Computed values

Calculations on Cu2Au5Zn2 [C2/m] with DFT (r2SCAN) yield a mean interband ε2 from 800 to 2500 nm of 47.
With DFT (r2SCAN), we obtain for VPt on c-BN(001) an interface energy of 3.17 J/m².
With MACE-MPA-0 (machine-learned potential), we obtain for a neutral S interstitial in NbWMoS6 [P3m1] (36-atom cell, from the pure elements) (remark: doubtful: it includes the strain energy of another functional's geometry) a formation energy of 2.88 eV.
Calculations on trigonal La₇C₃₆O₆ [P3̄1m, trigonal] with r2SCAN+rVV10 yield a mean surface energy of the equilibrium shape of 1.06 J/m², a share of the equilibrium shape on its main form of face of 52 %, a flatness of the equilibrium shape of 3.92, an elongation of the equilibrium shape of 1, a sphericity of the equilibrium shape of 0.69 and a formation energy of a 5 nm particle of -0.664 eV per atom.